Computed values

| Compound | Space group | System | Method | Remark | Result |
|---|---|---|---|---|---|
| YGaS3 | Ama2 | interstitial Ga | r²SCAN+rVV10 with HSE06 band edges | further charges may be stable | zero phonon line (electron capture at charge +3) 1.95 eV; relaxation energy (electron capture at charge +3) 0.85 eV; mean phonon energy (electron capture at charge +3) 24 meV; lower bound on the Huang Rhys factor (electron capture at charge +3) 36.2; classical barrier to nonradiative capture (electron capture at charge +3) 0.35 eV; emission peak if radiative (electron capture at charge +3) 1.10 eV |
| VRuAs | F-43m | O on As's site | r²SCAN with HSE06 band edges | - | zero phonon line (electron capture at charge 0) 0.64 eV; relaxation energy (electron capture at charge 0) 0.05 eV; emission peak if radiative (electron capture at charge 0) 0.59 eV; emission width at 300 K (electron capture at charge 0) 0.12 eV |
| ZnTaO3F | P-1, No. 2 | fluorine-on-oxygen antisite defect (FO), lattice site 2i, frac. coords [0.21, 0.38, 0.9] | r²SCAN with HSE06 band edges | further charges may be stable | zero phonon line (hole capture at charge -1) 4.69 eV; relaxation energy (hole capture at charge -1) 2.30 eV; mean phonon energy (hole capture at charge -1) 37 meV; classical barrier to nonradiative capture (hole capture at charge -1) 0.62 eV; emission peak if radiative (hole capture at charge -1) 2.40 eV; emission width at 300 K (hole capture at charge -1) 0.87 eV |
| Sr2Zr3O8 | C2/m, No. 12 | aluminum incorporated on the zirconium sublattice (AlZr), 2a (0, 0, 0) | r²SCAN with HSE06 band edges | further charges may be stable | zero phonon line (electron capture at charge 0) 4.10 eV; relaxation energy (electron capture at charge 0) 1.41 eV; mean phonon energy (electron capture at charge 0) 60 meV; lower bound on the Huang Rhys factor (electron capture at charge 0) 23.5; emission peak if radiative (electron capture at charge 0) 2.68 eV |
| HP2-SiS2 | P21/c | F on S's site, site 4e at 0.41 0.14 0.58 | r²SCAN with HSE06 band edges | - | zero phonon line (electron capture at charge +1) 1.98 eV; classical barrier to nonradiative capture (electron capture at charge +1) 0.02 eV |
| Pb4O(BO3)(PO4) | P21/c | Pb vacancy, site 4e at 0.27 0.51 0.77 | r²SCAN with HSE06 band edges | further charges may be stable | zero phonon line (hole capture at charge -3) 3.69 eV; relaxation energy (hole capture at charge -3) 1.37 eV; mean phonon energy (hole capture at charge -3) 28 meV; classical barrier to nonradiative capture (hole capture at charge -3) 0.98 eV; emission peak if radiative (hole capture at charge -3) 2.32 eV; emission width at 300 K (hole capture at charge -3) 0.66 eV |
| zircon-type ScVO4 | I41/amd | Mo on V's site | r²SCAN with HSE06 band edges | further charges may be stable | zero phonon line (hole capture at charge 0) 3.65 eV; relaxation energy (hole capture at charge 0) 1.05 eV; mean phonon energy (hole capture at charge 0) 81 meV; lower bound on the Huang Rhys factor (hole capture at charge 0) 12.9; classical barrier to nonradiative capture (hole capture at charge 0) 1.62 eV; emission peak if radiative (hole capture at charge 0) 2.60 eV |
| Ca3Al2Si3O12 | Ia-3d | Li on Ca's site | r²SCAN with HSE06 band edges | further charges may be stable | zero phonon line (electron capture at charge 0) 5.31 eV; relaxation energy (electron capture at charge 0) 1.41 eV; mean phonon energy (electron capture at charge 0) 76 meV; lower bound on the Huang Rhys factor (electron capture at charge 0) 18.5; classical barrier to nonradiative capture (electron capture at charge 0) 2.69 eV; emission peak if radiative (electron capture at charge 0) 3.90 eV |
| BaCaZnP2 | Cmc21, No. 36 | zinc vacancy (VZn) | r²SCAN+rVV10 with HSE06 band edges | further charges may be stable | zero phonon line (electron capture at charge +4) 0.96 eV; relaxation energy (electron capture at charge +4) 0.30 eV; mean phonon energy (electron capture at charge +4) 18 meV; lower bound on the Huang Rhys factor (electron capture at charge +4) 16.3; classical barrier to nonradiative capture (electron capture at charge +4) 0.37 eV; emission peak if radiative (electron capture at charge +4) 0.66 eV |
| 4H-SiC | - | beryllium incorporated on the carbon sublattice (BeC), 2a (0, 0, 0.19) | r²SCAN with HSE06 band edges | further charges may be stable | zero phonon line (hole capture at charge -1) 1.82 eV; relaxation energy (hole capture at charge -1) 0.37 eV; mean phonon energy (hole capture at charge -1) 79 meV; lower bound on the Huang Rhys factor (hole capture at charge -1) 4.7; classical barrier to nonradiative capture (hole capture at charge -1) 1.42 eV; emission peak if radiative (hole capture at charge -1) 1.45 eV |
| In2AlAs3 | I-4m2 | As on In's site | r²SCAN+rVV10 with HSE06 band edges | - | zero phonon line (electron capture at charge +1) 0.60 eV; relaxation energy (electron capture at charge +1) 0.19 eV; mean phonon energy (electron capture at charge +1) 25 meV; lower bound on the Huang Rhys factor (electron capture at charge +1) 7.6; classical barrier to nonradiative capture (electron capture at charge +1) 0.21 eV; emission peak if radiative (electron capture at charge +1) 0.41 eV |
| RbBS3 | P21/c, No. 14 | arsenic incorporated on the sulfur sublattice (AsS), on the 4e position, fractional coordinates 0.43, 0.68, 0.67 | r²SCAN with HSE06 band edges | - | zero phonon line (electron capture at charge 0) 2.09 eV; relaxation energy (electron capture at charge 0) 1.08 eV; mean phonon energy (electron capture at charge 0) 24 meV; lower bound on the Huang Rhys factor (electron capture at charge 0) 44.9; classical barrier to nonradiative capture (electron capture at charge 0) 0.24 eV; emission peak if radiative (electron capture at charge 0) 1.01 eV |
| AlN | - | arsenic incorporated on the nitrogen sublattice (AsN) | r²SCAN with HSE06 band edges | - | zero phonon line (electron capture at charge +1) 4.15 eV; relaxation energy (electron capture at charge +1) 0.63 eV; mean phonon energy (electron capture at charge +1) 75 meV; lower bound on the Huang Rhys factor (electron capture at charge +1) 8.4; classical barrier to nonradiative capture (electron capture at charge +1) 4.92 eV; emission peak if radiative (electron capture at charge +1) 3.52 eV |
| Sm2O2(CN2) | P-3m1, No. 164 | sulfur incorporated on the nitrogen sublattice (SN) | r²SCAN with HSE06 band edges | further charges may be stable | zero phonon line (hole capture at charge 0) 2.92 eV; relaxation energy (hole capture at charge 0) 1.87 eV; mean phonon energy (hole capture at charge 0) 68 meV; lower bound on the Huang Rhys factor (hole capture at charge 0) 27.4; classical barrier to nonradiative capture (hole capture at charge 0) 0.15 eV; emission peak if radiative (hole capture at charge 0) 1.05 eV |
| Cu2MgO4 | I41/a | interstitial O | r²SCAN with HSE06 band edges | - | zero phonon line (electron capture at charge +1) 1.15 eV; relaxation energy (electron capture at charge +1) 0.68 eV; emission peak if radiative (electron capture at charge +1) 0.47 eV; emission width at 300 K (electron capture at charge +1) 0.47 eV |
| Sr3WO6 | R-3 | La on Sr's site | r²SCAN with HSE06 band edges | further charges may be stable | zero phonon line (hole capture at charge 0) 3.75 eV; relaxation energy (hole capture at charge 0) 0.96 eV; mean phonon energy (hole capture at charge 0) 77 meV; lower bound on the Huang Rhys factor (hole capture at charge 0) 12.4; classical barrier to nonradiative capture (hole capture at charge 0) 2.02 eV; emission peak if radiative (hole capture at charge 0) 2.79 eV |
| ordered Hg0.5Cd0.5S | Pna21, No. 33 | sulfur-on-mercury antisite defect (SHg) | r²SCAN+rVV10 with HSE06 band edges | - | zero phonon line (electron capture at charge +1) 0.76 eV; relaxation energy (electron capture at charge +1) 0.58 eV; mean phonon energy (electron capture at charge +1) 20 meV; lower bound on the Huang Rhys factor (electron capture at charge +1) 29.2; classical barrier to nonradiative capture (electron capture at charge +1) 0.01 eV |
| MgSiO3 | Pbca, No. 61 | lithium incorporated on the magnesium sublattice (LiMg), 8c (0.14, 0.12, 0.51) | r²SCAN with HSE06 band edges | further charges may be stable | zero phonon line (electron capture at charge 0) 4.71 eV; relaxation energy (electron capture at charge 0) 1.50 eV; mean phonon energy (electron capture at charge 0) 86 meV; lower bound on the Huang Rhys factor (electron capture at charge 0) 17.4; classical barrier to nonradiative capture (electron capture at charge 0) 1.73 eV; emission peak if radiative (electron capture at charge 0) 3.21 eV |
| TeSe3O | P1, No. 1 | selenium vacancy (VSe), 1a (0.12, 0.56, 0.36) | r²SCAN+rVV10 with HSE06 band edges | further charges may be stable; From another starting structure this defect rearranged the whole cell, so a lower form exists, its energies are upper limits, and its levels may be wrong | zero phonon line (electron capture at charge +2) 1.48 eV; relaxation energy (electron capture at charge +2) 0.88 eV; mean phonon energy (electron capture at charge +2) 10 meV; lower bound on the Huang Rhys factor (electron capture at charge +2) 89.2; classical barrier to nonradiative capture (electron capture at charge +2) 0.10 eV; emission peak if radiative (electron capture at charge +2) 0.60 eV |
| SiO2 | C2221 | interstitial Li | r²SCAN with HSE06 band edges | further charges may be stable | zero phonon line (hole capture at charge 0) 5.78 eV; relaxation energy (hole capture at charge 0) 3.37 eV; mean phonon energy (hole capture at charge 0) 61 meV; classical barrier to nonradiative capture (hole capture at charge 0) 0.43 eV; emission peak if radiative (hole capture at charge 0) 2.41 eV; emission width at 300 K (hole capture at charge 0) 1.17 eV |
| Sr3W2O9 | C2/c, No. 15 | tungsten vacancy (VW) | r²SCAN with HSE06 band edges | further charges may be stable | zero phonon line (hole capture at charge -2) 2.60 eV; relaxation energy (hole capture at charge -2) 1.26 eV; mean phonon energy (hole capture at charge -2) 69 meV; lower bound on the Huang Rhys factor (hole capture at charge -2) 18.4; classical barrier to nonradiative capture (hole capture at charge -2) 0.36 eV; emission peak if radiative (hole capture at charge -2) 1.34 eV |
| SrVO2(SeO3)F | Pbca | F on O's site, site 8c at 0.05 0.02 0.37 | r²SCAN with HSE06 band edges | - | zero phonon line (electron capture at charge +1) 2.38 eV; relaxation energy (electron capture at charge +1) 0.98 eV; mean phonon energy (electron capture at charge +1) 73 meV; lower bound on the Huang Rhys factor (electron capture at charge +1) 13.4; classical barrier to nonradiative capture (electron capture at charge +1) 0.50 eV; emission peak if radiative (electron capture at charge +1) 1.40 eV |
| Ca3SeS2 | P-3m1 | Li on Ca's site, site 2d at 1/3 2/3 0.33 | r²SCAN with HSE06 band edges | further charges may be stable | zero phonon line (electron capture at charge 0) 2.48 eV |
| ZnBr2 | I41/acd, No. 142 | neodymium incorporated on the zinc sublattice (NdZn) | r²SCAN+rVV10 with HSE06 band edges | - | zero phonon line (hole capture at charge 0) 3.52 eV; relaxation energy (hole capture at charge 0) 1.08 eV; mean phonon energy (hole capture at charge 0) 17 meV; lower bound on the Huang Rhys factor (hole capture at charge 0) 62.0; classical barrier to nonradiative capture (hole capture at charge 0) 1.38 eV; emission peak if radiative (hole capture at charge 0) 2.44 eV |